DFT results

HSE12s run on TiZnSn (P63/mmc) (remark: doubtful) finished: volume of the unit cell (6 atoms) = 109.7 Å³